DFT results

Task: estimate the DFT (r2SCAN) result for Ti2VC3 (Immm).
Answer: unit cell volume (Z = 2) 116.2 Å³

Task: estimate the r2SCAN+U result for ZrTi2O6 (Pbcn).
Answer: conventional cell volume (36 atoms) 380.9 Å³

Task: estimate the DFT (LDA) result for tungsten(VI) oxide (#113).
Answer: volume of the conventional unit cell (Z = 4) 219.2 Å³ and volume per atom 13.70 Å³

Q: What does DFT (PBEsol) give for antiperovskite Lu3AlC (Pm-3m)?
A: The unit cell volume (Z = 1) is 102.6 Å³.